According to r2SCAN+rVV10, hexagonal Ta4AlC3 (0001)/orthorhombic LaYO3 (001) has a shortest distance across of 1.78 Å and an interface dipole of 2.65 eV.
According to r2SCAN+rVV10, tetragonal NbP (001)/cubic SrTiO3 (110) has a shortest distance across of 1.94 Å.
According to r2SCAN+rVV10, body-centered cubic Mo (110)/orthorhombic SrSnO3 (001) has a shortest distance across of 2.01 Å and an interface dipole of 0.798 eV.
According to r2SCAN+rVV10, tetragonal TiAl3 (001)/cubic NaCl (100), lattice match 2 has a shortest distance across of 3.00 Å and an interface dipole of 1.10 eV.
According to r2SCAN+rVV10, tetragonal MnPd (101)/orthorhombic Si2N2O (100), lattice match 2 has a shortest distance across of 1.93 Å.
At the r2SCAN+rVV10 level, cubic YSb (100)/monoclinic HfZrO4 (001) [ferroelectric hafnia (100)] shows a shortest distance across of 2.16 Å and an interface dipole of -0.04 eV.
At the r2SCAN+rVV10 level, fcc Cu (111)/cubic SiC2N4 (111) shows a shortest distance across of 2.00 Å.
According to r2SCAN+rVV10, P42/mnm MoO2(101) on P-3m1 BaMg2P2(0001) has a shortest distance across of 1.97 Å and an interface dipole of 0.83 eV.
According to r2SCAN+rVV10, orthorhombic TiSi (110)/monoclinic La2SiO5 (10-1) has a shortest distance across of 1.92 Å and an interface dipole of 1.13 eV.
At the r2SCAN+rVV10 level, orthorhombic Pt2Ge3 (100)/hexagonal Sc2O2S (0001) shows a shortest distance across of 2.14 Å and an interface dipole of 0.54 eV.
According to r2SCAN+rVV10, hexagonal MnAs (10-11)/rhombohedral Sb2Te2Se (0001) has a shortest distance across of 2.66 Å and an interface dipole of -1.20 eV.
According to r2SCAN+rVV10, hexagonal NbSe2 (0001)/6H SiC (0001)B has a shortest distance across of 2.32 Å and an interface dipole of 0.77 eV.
At the r2SCAN+rVV10 level, body-centered cubic K (100)/orthorhombic BeSiN2 (010) shows a shortest distance across of 2.60 Å and an interface dipole of -2.22 eV.
According to r2SCAN+rVV10, Fm-3m Ir(100) on Pbca PdS2(001) has a shortest distance across of 2.21 Å and an interface dipole of 0.957 eV.
At the r2SCAN+rVV10 level, tetragonal MnAl (001)/rhombohedral BaTiO3 (11-20) shows a shortest distance across of 1.76 Å and an interface dipole of 0.76 eV.
At the r2SCAN+rVV10 level, face-centered cubic Pb (110)/cubic Y2O3 (110) shows a shortest distance across of 2.33 Å and an interface dipole of 1.56 eV.
According to r2SCAN+rVV10, orthorhombic In4Se3 (010)/cubic ZnAl2O4 (100) has a shortest distance across of 2.09 Å and an interface dipole of -1.46 eV.
According to r2SCAN+rVV10, CsCl-type HoMg (110)/cubic Ca3SnO (110) has a shortest distance across of 2.97 Å and an interface dipole of 1.42 eV.
According to r2SCAN+rVV10, cubic ScPd3 (110)/tetragonal Bi2O2Se (103) has a shortest distance across of 2.05 Å.
At the r2SCAN+rVV10 level, tetragonal TiAl3 (001)/cubic CdSe (100) shows a shortest distance across of 2.56 Å and an interface dipole of 0.360 eV.
At the r2SCAN+rVV10 level, cubic YMg (110)/monoclinic Bi2In4S9 (100) shows a shortest distance across of 2.42 Å and an interface dipole of -1.40 eV.
According to r2SCAN+rVV10, Pm-3m SrMg(110) on Fm-3m BaS(100) has a shortest distance across of 2.65 Å and an interface dipole of 1.00 eV.
According to r2SCAN+rVV10, cubic LaPb3 (110)/cubic CaO (100), lattice match 2 has a shortest distance across of 2.46 Å and an interface dipole of 1.87 eV.
According to r2SCAN+rVV10, trigonal TiSe2 (0001)/cubic PbSe (100) has a shortest distance across of 3.42 Å and an interface dipole of 0.881 eV.
At the r2SCAN+rVV10 level, cubic ZrN (100)/orthorhombic CaSc2O4 (001) shows a shortest distance across of 2.27 Å and an interface dipole of 0.10 eV.
According to r2SCAN+rVV10, hexagonal Yb3Si5 (10-10)/trigonal Ge2As2Te5 (0001) has a shortest distance across of 2.65 Å and an interface dipole of -0.734 eV.
At the r2SCAN+rVV10 level, B2 PrHg (110)/cubic GaAs (110) shows a shortest distance across of 2.98 Å and an interface dipole of -1.19 eV.
At the r2SCAN+rVV10 level, Fm-3m Pt(100) on Pmc21 AlGaN2(010) [wurtzite (10-10)] shows a shortest distance across of 2.06 Å and an interface dipole of 0.75 eV.
At the r2SCAN+rVV10 level, hexagonal K3As (0001)/cubic Si (111) shows a shortest distance across of 2.40 Å.
At the r2SCAN+rVV10 level, Fd-3m ZrW2(110) on R3m GeTe(11-20) shows a shortest distance across of 2.47 Å and an interface dipole of -0.80 eV.
At the r2SCAN+rVV10 level, cubic La (100)/cubic CaSe (100) shows a shortest distance across of 3.08 Å and an interface dipole of 0.34 eV.
At the r2SCAN+rVV10 level, hexagonal Zr (0001)/cubic Ag2MoO4 (111) shows a shortest distance across of 2.00 Å and an interface dipole of -1.62 eV.